Simulation summary

With DFT-r2SCAN, we obtain for Al_{Mg}⁰ in MgGa2Al2 [I4/mmm] (45-site supercell) (remark: doubtful) a N(E) within ~0.4 eV of E_F of 0.260 states/eV per atom.
Calculations on Mg on Al's site in Cu2InAlTe4 [I-4] (in the growth that favours it most) with r2SCAN+rVV10 with HSE06 band edges yield a formation energy E_f of the defect with charge 0 for a Fermi level at the top of the valence band of 0.69 eV and a formation energy E_f of the defect with charge -1 for a Fermi level at the top of the valence band of 0.74 eV.
Calculations on Am2O2Se [P-3m1] with DFT-HSE06 yield a calculated minimum direct energy gap of 1.24 eV.
Calculations on LaPd5Si2 [Immm] with DFT-r2SCAN yield a width of the hyperbolic region of 0.00 eV and an average interband contribution to Im(ε) in the 800–2500 nm range of 40.
Calculations on BaSrNiGe [R3m] with r2SCAN+rVV10 yield a density of states at the Fermi level of 0.74 per eV per atom.
With AM05, we obtain for Zr2InAl [Pmmm] a calculated electronic band gap of 0.00 eV.
Experiment gives MnAu4 (I4/m) a density of 16.7 g/cm³ (ordered tetragonal). Calculations on MnAu4 [I4/m] with DFT-r2SCAN yield a shear modulus of 32.0 GPa, a Young modulus of 89.3 GPa, a Poisson's ratio of 0.39, a mass density of 16.4 g cm⁻³, a bulk modulus (K) of 142 GPa and a universal anisotropy index A^U of 0.89.
With r2SCAN with HSE06 band edges, we obtain for H_{i} in Li4UO5 [I4/m] an emission linewidth at 300 K for hole capture by the 0 charge state of 0.65 eV.